Calculated properties

According to r²SCANh, K2HgCdSb2 [No. 115] has a calculated band-gap energy of 0.0 eV.
Measurements on La2O3 (P-3m1) find a formation enthalpy of -1799 kJ/mol (298 K). At the PBEsol level, hexagonal lanthanum oxide shows a formation energy from the elements of -3.5 eV per atom.
At the PET-OMAD-S (machine-learned potential) level, TiWMoAl [No. 216] shows a lowest zone-centre optic mode frequency (negative when imaginary) of 129.2 cm-1.
At the r²SCAN, with polar phonons by Feynman's polaron level, NaTlF4 [No. 141] shows a mp* (large electron polaron) of 0.914 m₀.